{"formula": "ZrTe", "sg": "P63mc", "xc": "DFT-PBEsol", "unit cell volume (Z = 2) [Å³]": 107.7}
{"formula": "Zn2Hg2STe3", "sg": "R3m, no. 160", "xc": "DFT (LDA)", "unit cell volume (hexagonal axes, 24 atoms) [Å³]": 673.8}